Simulation summary

At the r2SCAN+rVV10 level, platinum(111) [Fm$\bar{3}$m]/titanium disilicide (001) [Fddd] shows a work of separation W$_{sep}$ of 5.19 J/m2, a shortest nearest-neighbour distance across the interface of 2.34 Å and a contact potential difference Φ(film) − Φ(substrate) of 2.25 eV.

According to r2SCAN+U, Fe$_{2}$Cr$_{3}$O$_{12}$ (P2$_{1}$/c, monoclinic) has a magnetization M of 0.00 Bohr magnetons per atom.

According to r2SCAN, YTiP (P4/nmm, tetragonal) has a number of electrons outside the atoms per formula unit of 0.02.

According to r2SCAN, on the structure from r2SCANh, of the electrons alone, at long wavelengths, In$_{3}$Sn$_{3}$RuSi$_{2}$AsO$_{8}$ (R3m, rhombohedral) has an index of refraction computed with r²SCAN of 2.806 and an optical birefringence from the r2SCAN functional of 0.019.

At the RPBE level, the (012) surface of FeNiAs2 (Pmma) (slab: large) shows a RPBE adsorption energy of H of 0.05 eV, a RPBE adsorption energy of O of 0.94 eV and a DFT-RPBE ΔΔE_ads(H − O) of -0.89 eV.

According to r2SCAN, Pt6Cu5Si (Cmmm) has a shear modulus μ of 65.0 GPa, an elastic modulus (E) of 177 GPa, a Poisson ratio of 0.36, a crystal density of 15.6 g/cm^3, a bulk modulus (K) of 217 GPa and a universal anisotropy index (5G_V/G$_{R}$ + K$_{V}$/K$_{R}$ − 6) of 1.8.

At the HSE06 level, SrZn$_{2}$MnF$_{8}$ (I$\bar{4}$, tetragonal) shows a highest Mn on-site moment magnitude within atom-centered spheres of 4.42 Bohr magnetons.

According to r2SCAN + spin-orbit coupling, Ag$_{6}$SiO$_{4}$(SeO$_{4}$) (I4$_{1}$/amd, tetragonal) (remark: The undoped crystal's own electrons and holes change the coefficient by 10 μV/K or more up to 10²⁰ per cm³ at 300 K, up to 10²⁰ at 600 K and up to 10²¹ at 900 K, and the second set's often at heavier doping and lower temperature too. Those values, of which some even have their sign reversed, hang on the gap, and on giving electrons and holes the same relaxation time. r2SCAN can close a real gap. HSE06 gives these bands a gap of 0.81 eV) has an intrinsic S$_{aa}$(300 K) of -33 μV K⁻¹, an intrinsic S$_{aa}$(600 K) of -45 μV K⁻¹, an intrinsic S$_{aa}$(900 K) of -68 μV K⁻¹, an intrinsic c-axis thermopower at 300 K of -78 μV K⁻¹, an intrinsic c-axis thermopower at 600 K of -82 μV K⁻¹ and an intrinsic c-axis thermopower at 900 K of -101 μV K⁻¹.

According to r2SCAN, VGaSi$_{2}$ (P4/nmm, tetragonal) has an average volume per atom of 15.2 A^3/atom.

According to PET-MAD-S 1.6 (machine-learned potential), NaFeS$_{3}$ (R$\bar{3}$, rhombohedral) ((0001)-plane biaxial strain: -2%) (remark: doubtful: it relaxed to a cell whose proportions differ from the given one's by over 8%; without LO-TO splitting) has a highest Γ-point phonon frequency of 420 cm-1.

At the r2SCAN+U level, CdPuF$_{5}$ (C2/c, monoclinic) shows a μ_Pu of 4.34 Bohr magnetons.

According to r2SCAN+rVV10, Rb$_{2}$NbNiS$_{4}$ (Fddd, orthorhombic) has an average Rb Bader charge of 0.83 e, an average Ni Bader charge of 0.51 e, an average Nb Bader charge of 1.79 e and an average S Bader charge of -0.99 e.